Simulation summary

Cr1 Ni5 (Cmmm) / PBEsol / unit cell volume (Z = 2) 125.6 Å³ / volume per atom 10.47 Å³
Ruddlesden-Popper Sr2TiO4 / r2SCAN / volume of the unit cell (14 atoms) 190.7 Å³